NaAg<sub>3</sub>TiS<sub>4</sub> (P-43m) by LAK -> conventional cell volume (9 atoms) 231.3 Å³, volume per atom 25.71 Å³
Sc<sub>2</sub>MgGaC (P4/mmm) by r2SCAN -> unit cell volume 86.70 Å³, number of formula units Z 1, volume per atom 17.34 Å³
GaWN<sub>3</sub> (Cmme) by r2SCAN -> unit cell volume (20 atoms) 353.2 Å³
AsPO<sub>2</sub>F<sub>6</sub> (P-1) by r²SCAN+rVV10 -> unit cell volume 249.8 Å³, number of formula units Z 2